When LaPd₄Cu₂ (No. 139) is calculated with r2SCAN, the electrons per atom (filled shells, La 5d) is 2.1, the band centre from the Fermi level (filled shells, La 5d) is -3.14 eV, the electrons per atom (filled shells, La 4f) is 0.2, the band centre from the Fermi level (filled shells, La 4f) is -2.46 eV, the electrons per atom (filled shells, Pd 4d) is 9.4 and the band centre from the Fermi level (filled shells, Pd 4d) is -2.80 eV.